{"formula": "Cu3Ga", "sg": "No. 139", "xc": "r²SCAN", "resistivity times mean free path along worst axis [×10⁻¹⁶ Ω m²]": 6.98}
{"formula": "Mg2HfTi", "sg": "R3m", "xc": "r²SCAN", "resistivity times mean free path along worst axis [×10⁻¹⁶ Ω m²]": 51.9}
{"formula": "Pd7Cu2Ag3", "sg": "No. 69", "xc": "r²SCAN", "resistivity times mean free path along worst axis [×10⁻¹⁶ Ω m²]": 16.3}
{"formula": "Ti4Mn2In5", "sg": "No. 10", "xc": "r²SCAN", "resistivity times mean free path along worst axis [×10⁻¹⁶ Ω m²]": 113}
{"formula": "Ti2Ta3Rh", "sg": "No. 12", "xc": "r²SCAN", "resistivity times mean free path along worst axis [×10⁻¹⁶ Ω m²]": 22.2}
{"formula": "La2Zn5Al3", "sg": "No. 72", "xc": "r²SCAN", "resistivity times mean free path along worst axis [×10⁻¹⁶ Ω m²]": 17.6}
{"formula": "Sr2Cu3AgP4", "sg": "No. 115", "xc": "r²SCAN", "resistivity times mean free path along worst axis [×10⁻¹⁶ Ω m²]": 52.4}
{"formula": "Sc3Rh2Ga4", "sg": "No. 12", "xc": "r²SCAN", "resistivity times mean free path along worst axis [×10⁻¹⁶ Ω m²]": 18.0}
{"formula": "Ca2Rh3AuSn4", "sg": "P-4m2", "xc": "r²SCAN", "resistivity times mean free path along worst axis [×10⁻¹⁶ Ω m²]": 25.2}
{"formula": "Ti2RhZn", "sg": "P4/mmm", "xc": "r²SCAN", "resistivity times mean free path along worst axis [×10⁻¹⁶ Ω m²]": 12.3}
{"formula": "VMo2NiP4", "sg": "No. 164", "xc": "r²SCAN", "resistivity times mean free path along worst axis [×10⁻¹⁶ Ω m²]": 66.8}
{"formula": "TaCoNiPt", "sg": "No. 47", "xc": "r²SCAN", "resistivity times mean free path along worst axis [×10⁻¹⁶ Ω m²]": 38.6}
{"formula": "Y2Rh3Zn", "sg": "No. 194", "xc": "r²SCAN", "resistivity times mean free path along worst axis [×10⁻¹⁶ Ω m²]": 14.5}
{"formula": "Mg3In4", "sg": "I4/mmm", "xc": "r²SCAN", "resistivity times mean free path along worst axis [×10⁻¹⁶ Ω m²]": 11.7}
{"formula": "Fe4Pt5Zn", "sg": "No. 123", "xc": "r²SCAN", "resistivity times mean free path along worst axis [×10⁻¹⁶ Ω m²]": 12.6, "spin polarisation of current [%]": 43}
{"formula": "Ba3Pd4Sb4", "sg": "No. 47", "xc": "r2SCAN+rVV10", "resistivity times mean free path along worst axis [×10⁻¹⁶ Ω m²]": 33.3}
{"formula": "FeRu4Zn2Ge", "sg": "P4/mmm", "xc": "r²SCAN", "resistivity times mean free path along worst axis [×10⁻¹⁶ Ω m²]": 12.9}
{"formula": "Zr2AuGa2", "sg": "No. 12", "xc": "r²SCAN", "resistivity times mean free path along worst axis [×10⁻¹⁶ Ω m²]": 30.1}
{"formula": "Ti2PtCu", "sg": "I4/mmm", "xc": "r²SCAN", "resistivity times mean free path along worst axis [×10⁻¹⁶ Ω m²]": 9.09}
{"formula": "Au8ZnSn2", "sg": "C2/m", "xc": "r²SCAN", "resistivity times mean free path along worst axis [×10⁻¹⁶ Ω m²]": 18.9}
{"formula": "LaMg2Cu2", "sg": "No. 139", "xc": "r²SCAN", "resistivity times mean free path along worst axis [×10⁻¹⁶ Ω m²]": 10.8}
{"formula": "SrAgGa4", "sg": "Cmcm", "xc": "r²SCAN", "resistivity times mean free path along worst axis [×10⁻¹⁶ Ω m²]": 24.6}
{"formula": "Ti4NbN4", "sg": "I4/m", "xc": "r²SCAN", "resistivity times mean free path along worst axis [×10⁻¹⁶ Ω m²]": 23.5}
{"formula": "LaRh2Sn", "sg": "No. 166", "xc": "r²SCAN", "resistivity times mean free path along worst axis [×10⁻¹⁶ Ω m²]": 25.3}
{"formula": "Sc6BiP2S3", "sg": "No. 12", "xc": "r²SCAN", "resistivity times mean free path along worst axis [×10⁻¹⁶ Ω m²]": 40.0}
{"formula": "Sc4Ni3Ga16", "sg": "No. 123", "xc": "r²SCAN", "resistivity times mean free path along worst axis [×10⁻¹⁶ Ω m²]": 41.4}
{"formula": "Ni6IrCu2", "sg": "No. 12", "xc": "r²SCAN", "resistivity times mean free path along worst axis [×10⁻¹⁶ Ω m²]": 12.5, "spin polarisation of current [%]": 32}
{"formula": "Pd3Sn2", "sg": "No. 72", "xc": "r²SCAN", "resistivity times mean free path along worst axis [×10⁻¹⁶ Ω m²]": 17.1}
{"formula": "Sr2Pt4AgSi3", "sg": "No. 115", "xc": "r²SCAN", "resistivity times mean free path along worst axis [×10⁻¹⁶ Ω m²]": 29.7}
{"formula": "Fe2CoPd3", "sg": "No. 65", "xc": "r²SCAN", "resistivity times mean free path along worst axis [×10⁻¹⁶ Ω m²]": 13.2, "spin polarisation of current [%]": 67}
{"formula": "Mg2Ag7Zn2", "sg": "No. 44", "xc": "r²SCAN", "resistivity times mean free path along worst axis [×10⁻¹⁶ Ω m²]": 14.8}
{"formula": "Sc4W2Si3C3", "sg": "No. 15", "xc": "r²SCAN", "resistivity times mean free path along worst axis [×10⁻¹⁶ Ω m²]": 39.8}